First-principles data

- CoPtGe$_{4}$ (space group R-3m, #166): BEEF-vdW near-Fermi-level density of states (DOS, window half-width ≈ 0.2 eV) 0.285 states/eV per atom
- HfTiTe$_{4}$ (space group P2/m, #10): r²SCAN+D3(BJ) near-Fermi-level density of states (DOS, window half-width ≈ 0.2 eV) 0.323 states/eV per atom
- LaAuZnGa$_{2}$ (space group I-4m2, #119): DFT-r2SCAN near-Fermi-level density of states (DOS, window half-width ≈ 0.2 eV) 0.351 states/eV per atom
- Sc$_{6}$PtS$_{2}$ (space group P-62m, #189): SCAN+rVV10 near-Fermi-level density of states (DOS, window half-width ≈ 0.2 eV) 1.066 states/eV per atom